Simulation summary

HSE run on Mg5CrS6 [C2/m, No. 12] finished: calculated least direct gap = 2.17 eV
r²SCAN run on RbNa2Al4Ti6N13 [P-3m1, No. 164] finished: calculated least direct gap = 0.66 eV